rutile HfO2 [P42/mnm]; r²SCAN; unit cell volume 75.38 Å³; number of formula units Z 2
NaLiGa2S4 [I-4]; r²SCAN+rVV10; unit cell volume (16 atoms) 340.8 Å³
Rb2AgRhF6 [Fm-3m]; SevenNet-0 (machine-learned potential); unit cell volume 694.2 Å³; number of formula units Z 4
MgCdSe2 [Cmmm]; r²SCAN+rVV10; unit cell volume 455.0 Å³; number of formula units Z 4; volume per atom 28.44 Å³
AlBNSb [P-6m2]; PET-MAD-S 1.6+D3(BJ) (machine-learned potential); unit cell volume (4 atoms) 67.79 Å³
K2NaCrF6 [Fm-3m]; PBE; unit cell volume (40 atoms) 593.1 Å³
Hf2SnSSe5 [P3m1]; rev-vdW-DF2; unit cell volume 224.6 Å³; number of atoms in the cell 9
Ca4RhO6 [R-3c]; r²SCAN; unit cell volume (hexagonal axes, 66 atoms) 830.9 Å³